DFT results

According to r2SCAN + SOC, monoclinic Fr2Cd2S3 in C2/m has a valence-band spin splitting of 0.00 meV, a VB spin-splitting coefficient α of 0.00 eV Å, a spin-splitting energy ΔE (CB) of 0.00 meV and a conduction band spin splitting parameter α_c of 0.00 eV Å.
According to r2SCAN + SOC, orthorhombic Ba4OS3 in Pmm2 has a valence-band spin splitting of 0.00 meV and a spin-splitting energy ΔE (CB) of 0.00 meV.
At the r2SCAN + SOC level, cubic Rb2AgLuI6 in Fm-3m shows a valence-band spin splitting of 0.00 meV, a VB spin-splitting coefficient α of 0.00 eV Å, a spin-splitting energy ΔE (CB) of 0.00 meV and a conduction band spin splitting parameter α_c of 0.00 eV Å.
According to r2SCAN + SOC, monoclinic Fr2(OH)Cl in P2_1/m has a valence-band spin splitting of 0.00 meV, a VB spin-splitting coefficient α of 0.00 eV Å, a spin-splitting energy ΔE (CB) of 0.00 meV and a conduction band spin splitting parameter α_c of 0.00 eV Å.
At the r2SCAN + SOC level, trigonal CaZrTeO6 in P-31c shows a valence-band spin splitting of 0.00 meV, a VB spin-splitting coefficient α of 0.00 eV Å, a spin-splitting energy ΔE (CB) of 0.00 meV and a conduction band spin splitting parameter α_c of 0.00 eV Å.
At the r2SCAN + SOC level, triclinic C28H20Cl6FeN4 in P-1 shows a valence-band spin splitting of 0.00 meV, a VB spin-splitting coefficient α of 0.00 eV Å, a spin-splitting energy ΔE (CB) of 0.00 meV and a conduction band spin splitting parameter α_c of 0.00 eV Å.
At the r2SCAN + SOC level, La3WN5 in I4/mcm shows a valence-band spin splitting of 0.00 meV, a VB spin-splitting coefficient α of 0.00 eV Å, a spin-splitting energy ΔE (CB) of 0.00 meV and a conduction band spin splitting parameter α_c of 0.00 eV Å.
At the r2SCAN + SOC level, triclinic C26H20N6O12 in P-1 shows a valence-band spin splitting of 0.00 meV, a VB spin-splitting coefficient α of 0.00 eV Å, a spin-splitting energy ΔE (CB) of 0.00 meV and a conduction band spin splitting parameter α_c of 0.00 eV Å.
At the r2SCAN + SOC level, orthorhombic SrSc2S4 in Pnma shows a valence-band spin splitting of 0.00 meV, a VB spin-splitting coefficient α of 0.00 eV Å, a spin-splitting energy ΔE (CB) of 0.00 meV and a conduction band spin splitting parameter α_c of 0.00 eV Å.
According to r2SCAN + SOC, trigonal AcPtBr in P-3m1 has a valence-band spin splitting of 0.00 meV, a VB spin-splitting coefficient α of 0.00 eV Å, a spin-splitting energy ΔE (CB) of 0.00 meV and a conduction band spin splitting parameter α_c of 0.00 eV Å.